Computed values

LaZn2Ga2 in I4/mmm
functional: r2SCAN
modulus of the zinc nuclear quadrupole coupling e²Qq/h: 1.86 MHz
max. NQR freq. (Zn): 0.559 MHz
zz component of the Ga electric-field-gradient tensor in its principal axis system: -7.35 ×10²¹ V/m²
asymmetry parameter of the electric field gradient at Ga: 0.00
modulus of the gallium nuclear quadrupole coupling e²Qq/h: 30.4 MHz
max. NQR freq. (Ga): 15.2 MHz

CH6N2OS in P21/c
functional: r²SCAN+rVV10
E_hull: 33 meV atom⁻¹
E_coh: 3.87 eV per atom
mass density: 1.53 g/cc

Zn3(AsO4)2·8H2O in C2/m
functional: r²SCAN+rVV10
average on-site force constant of Zn: 150 N/m
average on-site force constant of H: 249 N/m
average on-site force constant of As: 782 N/m
average on-site force constant of O: 401 N/m

PbTiO3/K0.5Ag0.5Ta0.5Sb0.5O3 heterojunction, (001) orientation, at the in-plane lattice constant of GdScO3
functional: a dielectric-dependent hybrid with spin–orbit coupling
remark: this method failed a lab check: barrier for electrons
CBO (K0.5Ag0.5Ta0.5Sb0.5O3 relative to PbTiO3): 1.159 eV

CrB-type ZrSi
functional: HSE06 with spin–orbit coupling
intrinsic conductivity per unit relaxation time (σ/τ) at T = 300 K: 290 ×10¹⁸ per Ω m s
intrinsic conductivity per unit relaxation time (σ/τ) at T = 600 K: 290 ×10¹⁸ per Ω m s
intrinsic conductivity per unit relaxation time (σ/τ) at T = 900 K: 290 ×10¹⁸ per Ω m s

Ti2PtCu in P4/mmm
functional: r2SCAN
modulus of the copper nuclear quadrupole coupling e²Qq/h: 8.95 MHz
max. NQR freq. (Cu): 4.47 MHz

TaW3 in Cmcm
functional: r2SCAN
one-dimensional rms displacement of Ta atoms at 0 K: 0.025 Å
one-dimensional rms displacement of W atoms at 0 K: 0.025 Å

chalcopyrite ZnSiSb2, temperature: 600, bands: hse06, carriers: holes, doping: 19
functional: strained cells' levels (r²SCAN, without spin-orbit coupling)
deformation potential E_def of the valence band: 2.0 eV

SnPO4 in P21/c
functional: r2SCAN
stiffness matrix element C46: 2.7 GPa

CsBe4As3 in P4/mmm
functional: HSE06
calculated direct band gap: 1.394 eV

ordered Hg0.25Cd0.75Se in Pmn21, Se antisite on the Hg site (SeHg), in the growth that favours it most
functional: r²SCAN+rVV10 with HSE06 band edges
defect formation energy ΔH_D,q (q = +2, E_F = E_V): 0.90 eV
defect formation energy ΔH_D,q (q = +1, E_F = E_V): 1.01 eV
defect formation energy ΔH_D,q (q = 0, E_F = E_V): 1.32 eV
defect formation energy ΔH_D,q (q = -1, E_F = E_V): 2.75 eV
defect formation energy ΔH_D,q (q = -2, E_F = E_V): 3.95 eV

TiAuGa in Immm
functional: r2SCAN
DOS at the Fermi level (SOC included): 0.45 per eV per atom

Ca2FeB10 in Pbam
functional: r2SCAN
Ca 3d PDOS at E_F (states/eV/Ca atom): 0.020
Fe 3d PDOS at E_F (states/eV/Fe atom): 0.15
B 2p PDOS at E_F (states/eV/B atom): 0.019

ordered Sn0.25Si0.25Ge0.5 in P3m1, +1.5% uniaxial strain along [1-100]
functional: PET-OMat-S (machine-learned potential)
lowest q = 0 optical phonon frequency ν_opt (minus sign if imaginary): 32.49 cm⁻¹

V2FeIr in P4/mmm
functional: r2SCAN
mass density: 11.06 g/cc
ΔE vs. competing phases: 181 meV atom⁻¹
E_coh: 5.54 eV per atom
D(E_F): 0.72 per eV per atom

MgHg2 in I4/mmm
functional: r2SCAN
dω/dP of the highest-frequency phonon: 6.0 cm-1/GPa
Grüneisen parameter of the highest-frequency mode: 1.40
minimum mode Grüneisen parameter for frequencies at or above 50 cm-1: 1.4
elastic bulk modulus: 48 GPa

KAgHfTe2Se in P21/m, Sr substitutional on Ag (SrAg), in the growth that favours it most
functional: r²SCAN+rVV10 with HSE06 band edges
formation energy with the Fermi level at midgap: 2.57 eV

ThAg2P2 in P-3m1
functional: r2SCAN
average net Bader charge per Th atom: 2.05 e
average net Bader charge per Ag atom: 0.14 e
average net Bader charge per P atom: -1.17 e

Pr5Sn3 in I4/mcm
functional: r2SCAN
remark: 4f moments left out
d ln M/d ln V: 1.19
bulk modulus −V(∂P/∂V): 50.0 GPa

La3Ir3Zn2 in Cmcm
functional: r2SCAN
average volume per atom: 22.1 Å³/atom

D022 VNi3 in I4/mmm, neutral Ni vacancy, site 2b at 0 0 0.5, Ni-rich
functional: r2SCAN
unrelaxed defect formation energy: 1.74 eV
total magnetic moment change ΔM: 0.0 μ_B

C8H8N2Se in P21/c
functional: r²SCAN+rVV10
average net Bader charge per C atom: 0.23 e
average net Bader charge per H atom: 0.12 e
average net Bader charge per N atom: -1.33 e
average net Bader charge per Se atom: -0.19 e

ZrSn4S4Se6 in P3m1
functional: r²SCAN+D3(BJ)
calculated widest band gap in the vicinity of the Fermi level: 0.782 eV
calculated HOMO-LUMO energy gap ΔE_HL: 0.782 eV

La2RhAg2 in C2/m
functional: r2SCAN
average volume per atom: 24.8 Å³/atom

ordered CdTe0.25Se0.75 in Pmm2
functional: HSE06
calculated minimum direct band gap: 1.28 eV

BaCO3(001) with a CuAlSe2(101) overlayer
functional: r²SCAN+rVV10
work of separation W_sep: 0.547 J/m^2
d_min (film–substrate): 1.79 Å
interface dipole: 2.24 eV

FeNi4Pt7 in P-1
functional: r2SCAN
absolute value of the spin moment μ_S at the Fe site (SOC included): 3.38 μ_B
absolute value of the spin moment μ_S at the Ni site (SOC included): 0.93 μ_B
total spin mag. moment incl. SO coupling: 8.96 μB per formula unit

Rb4HgCl6 in R-3c
functional: r²SCAN+rVV10
average volume per atom: 31.0 Å³/atom

GaSiTe in R-3m, start: r²SCAN
functional: G0W0 from r²SCAN
smallest direct quasiparticle gap from G0W0 on top of r2SCAN: 1.91 eV
energy difference between the lowest direct and fundamental quasiparticle gaps (G₀W₀, r²SCAN starting point): 0.45 eV

Ba2LaBiO6 in C2/m, Mn substitutional on Bi (MnBi)
functional: r²SCAN with HSE06 band edges
remark: further charges may be stable
charge-state transition level (+3/+2) referenced to the VBM: 0.48 eV
charge-state transition level (+3/+2) under the CBM: 3.02 eV
charge-state transition level (0/-1) referenced to the VBM: 1.23 eV
charge-state transition level (0/-1) under the CBM: 2.26 eV
charge-state transition level (-1/-4) referenced to the VBM: 3.12 eV

Ba2Al3Sn in Pmm2
functional: N12
average volume per atom: 29.7 Å³/atom

Ni2B in I4/mcm, +2% biaxial strain in the (001) plane
functional: PET-MAD-S 1.6 (machine-learned potential)
lowest q = 0 optical phonon frequency ν_opt (minus sign if imaginary): 129.0 cm⁻¹